1. PtAuZn (I4mm): PET-OMat-S (machine-learned potential) bulk modulus 150 GPa
2. ScxHf1−xCoGe (x = 0.75) (Pnma), random substitutional alloy: r2SCAN mixing energy 2.3 meV/atom, interaction parameter 0.037 eV per shared site, net spin moment 0.10 μB/atom, density 7.59 g/cm³, volume above Vegard's law -0.1 %
3. strontium dioxide (Immm), (110) surface, thickness t = 9.1 Å: PBEsol+D3(BJ) surface electron affinity 1.43 eV
4. BaHgSe2 (Pmc21): r2SCAN+rVV10 shifted to the HSE06 gap calculated onset above band gap 0.10 eV, onset of direct absorption at 10 per μm 2.46 eV, direct absorption at 589 nm 7.2 per μm, efficiency of an ideal solar cell 0.5 μm thick by direct absorption 27.4 %
5. half-Heusler lithium zinc arsenide (F-43m): LDA volume 16.3 Å³/atom
6. Li2ScO6Cl (R-3): MACE-MPA-0 (machine-learned potential) (remark: without LO-TO splitting) highest zone-center phonon frequency 613 cm-1
7. Ag2Sb2S5 (P-1): HSE06 calculated least direct gap 1.70 eV, calculated band gap with spin-orbit coupling 1.04 eV, calculated least direct gap with spin-orbit coupling 1.64 eV
8. V3MoMn4 (Pmmm): r2SCAN states at the Fermi level per eV per atom of its element (V 3d) 0.71, states at the Fermi level per eV per atom of its element (Mo 4d) 1.06, states at the Fermi level per eV per atom of its element (Mn 3d) 0.39
9. C14H20O6 (P-1): r2SCAN+rVV10 energy above hull 150 meV/atom, cohesive energy 4.69 eV/atom, density 1.34 g/cm³
10. TaNbCo4Al6 (I4/mmm): PBEsol bulk modulus 179 GPa
11. bismuth disulfide (C2/m): r2SCAN+rVV10 mean electron effective mass 0.36 m_e
12. CuTeF6 (C2/c): r2SCAN formation energy -1.96 eV/atom
13. NaFeS2 (C2/m): LDA (remark: not the ground state; doubtful) density of states within about 0.4 eV of the Fermi level 0.569 states/eV per atom
14. HfTa2VO8 (C222), at a pressure of 6 GPa: HSE06 calculated band gap 0.00 eV
15. YZnPO (R-3m): HSE06 calculated least direct gap 2.07 eV, calculated band gap with spin-orbit coupling 1.99 eV, density 5.07 g/cm³, energy above competing phases -26 meV/atom
16. L21 Ru2TiSi: r2SCAN electronic permittivity 25.7, ionic permittivity 28.2, refractive index 5.07, birefringence 0.000, reflectance below the gap 0.449, electronic polarisability 11.3 Å³ per formula unit